First-principles data

RaCrF$_6$ (C2/m, no. 12)
functional: r²SCAN+U
mean Cr spin moment together with the spin it induces in its surroundings: 2 μ_B

CoSc$_7$Br$_{12}$ (R-3, no. 148), neutral vacant Sc site, 3b site (0, 0, 0.5), under Sc-rich conditions
functional: r²SCAN+rVV10
ΔE$_f$: 1.6 eV

ZrNbV$_2$Ge$_2$ (P4mm, no. 99)
functional: r2SCAN
G-modulus: 73.3 GPa
Young's modulus: 190 GPa
Poisson's ratio ν: 0.30
crystal density: 7.39 g/cm^3
inverse volume compressibility: 156 GPa
elastic anisotropy index Aᵁ: 3.7

CuNiSbS$_3$ (P2$_1$2$_1$2$_1$, no. 19), interstitial S
functional: r²SCAN with HSE06 band edges
remark: further charges may be stable
zero-phonon line for hole capture in charge state -2: 1.05 eV
Franck–Condon shift for hole capture at charge -2: 0.10 eV
emission peak energy for radiative hole capture in charge state -2: 0.95 eV
spectral width of the emission at room temperature (h⁺ capture, initial q = -2): 0.17 eV

Y3PN5 (I4/mcm)
functional: r2SCAN
plasma frequency: 2.52 eV
v$_F$,rms: 2.71 ×10⁵ m/s
ρ$_{0λ}$ product: 22.2 ×10⁻¹⁶ Ω m²
ω$_p$,min: 2.45 eV
largest principal plasma frequency: 2.66 eV
best-axis ρλ: 21.0 ×10⁻¹⁶ Ω m²

Y$_4$Ir$_7$Ga$_6$ (Im-3m, no. 229)
functional: r2SCAN
bulk elastic modulus: 157 GPa

TaNiAs (Pnma, no. 62)
functional: r2SCAN
second-order elastic constant C$_{44}$: 92.4 GPa
second-order elastic constant C$_{55}$: 72.4 GPa
second-order elastic constant C$_{66}$: 75.1 GPa

Cu3Ag4 (I4/mmm)
functional: r2SCAN
G-modulus: 33.0 GPa
Young's modulus: 90.7 GPa
Poisson's ratio ν: 0.37
crystal density: 9.98 g/cm^3
inverse volume compressibility: 120 GPa
elastic anisotropy index Aᵁ: 2.5

Mg2CdZn2Se5 (Imm2)
functional: r²SCAN+rVV10
G-modulus: 20.3 GPa
Young's modulus: 54.5 GPa
Poisson's ratio ν: 0.34
crystal density: 4.57 g/cm^3
inverse volume compressibility: 57.4 GPa
elastic anisotropy index Aᵁ: 1.0

Pd$_3$In$_8$Ga (Pm-3m, no. 221)
functional: r2SCAN
color coordinate L*: 88
CIE a*: 0.00
CIE 1976 b* coordinate: -2
C*: 2

cesium fluoborate (Pnma, no. 62), Sr dopant on a Cs site, in the growth environment that most promotes this defect
functional: r²SCAN with HSE06 band edges
remark: further charges may be stable
defect formation energy of the +1 charge state for E$_F$ at the valence band edge: -5.70 eV
defect formation energy of the 0 charge state for E$_F$ at the valence band edge: 2.87 eV
defect formation energy of the -1 charge state for E$_F$ at the valence band edge: 13.54 eV

Li$_6$MgO$_4$ (P4$_2$/nmc, no. 137)
functional: r²SCAN shifted to the HSE06 gap
n(0): 1.62
electronic contribution to the dielectric constant: 2.63
index of refraction n for 589 nm light: 1.64
double refraction at long wavelengths: 0.007
birefringence (λ = 589 nm): 0.008
Abbe number (ν$_d$): 48

Cu$_2$InAlSe$_4$ (I-4, no. 82)
functional: r2SCAN
second-order elastic constant C$_{16}$: -0.5 GPa

Hf$_2$Zr$_2$SnS$_{10}$ (C2/m, no. 12), 2D form, 2-layer slab
functional: rVV10
cleavage energy: 0.4 J m⁻²

tetragonal perovskite strontium tin oxide, Sb dopant on a Sn site
functional: DD-RSH-CAM
E(+/0) - E$_{VBM}$: 4.80 eV
E$_{CBM}$ - E(+/0): 0.01 eV

BaSr$_2$CuF$_8$ (P-1, no. 2), 300 K
functional: r2SCAN
lattice thermal conductivity along the a axis within a single 100 nm grain: 1.3 W/(m K)
b-axis lattice thermal conductivity of a single 100 nm grain: 1.2 W/(m K)
lattice thermal conductivity along the c axis within a single 100 nm grain: 1.1 W/(m K)

CrAsS$_3$ (Pnma, no. 62), 600 K
functional: r²SCAN+rVV10
median velocity of phonons carrying heat along the best-conducting direction: 2.3 km s⁻¹
median τ$_{ph}$ (heat carriers, highest-κ direction): 3.8 ps

Sc2GeO5 (C2/c), electrons
functional: HSE06 + spin-orbit coupling
300 K Seebeck coefficient when doped to 1e+18 carriers per cubic centimeter: -433 μV/K
300 K Seebeck coefficient when doped to 1e+19 carriers per cubic centimeter: -243 μV/K
300 K Seebeck coefficient when doped to 1e+20 carriers per cubic centimeter: -96 μV/K
300 K Seebeck coefficient when doped to 1e+21 carriers per cubic centimeter: -15 μV/K

C$_{18}$H$_{36}$N$_8$O$_8$S$_2$ (P-1, no. 2)
functional: r²SCAN+rVV10
second-order elastic constant C$_{24}$: -32.5 GPa
second-order elastic constant C$_{25}$: -17.5 GPa
second-order elastic constant C$_{26}$: 11.1 GPa
second-order elastic constant C$_{34}$: -18.9 GPa
second-order elastic constant C$_{35}$: -15.7 GPa
second-order elastic constant C$_{36}$: 13.2 GPa

CdSe$_{0.743}$S$_{0.257}$ (F-43m, no. 216), randomly mixed alloy
functional: r²SCAN+rVV10
mixing enthalpy ΔH$_{mix}$: 2.8 meV/atom
symmetric Margules parameter W: 0.029 eV per shared site
crystal density: 5.42 g/cm^3
excess volume relative to Vegard's law: -0.1 %

Co$_3$Ga (Pmmn, no. 59)
functional: r2SCAN
imaginary part of the interband dielectric function at 0.5 eV: 67
imaginary part of the interband dielectric function at 0.75 eV: 48
imaginary part of the interband dielectric function at 1 eV: 39
imaginary part of the interband dielectric function at 1.25 eV: 35
imaginary part of the interband dielectric function at 1.5 eV: 33
imaginary part of the interband dielectric function at 2 eV: 19

R-3m NaYS2(10-14) on P-4m2 AlInP2(001) [zincblende (100)]
functional: r²SCAN+rVV10
work of separation W$_{sep}$: 0.91 J m⁻²
shortest distance across the interface: 2.72 Å
dipole-induced potential shift at the interface: -0.77 eV

TiMo2Si2C5 (R3m), neutral Mo vacancy (site 2 of 2), 40-atom cell
functional: rev-vdW-DF2
D(E) averaged from about 0.4 eV below to about 0.4 eV above E$_F$: 0.338 states/eV per atom

Mg3Sn2Te5 (C2/m)
functional: rev-vdW-DF2
remark: doubtful: it includes the strain energy of another functional's geometry
E$_{form}$: -0.6 eV per atom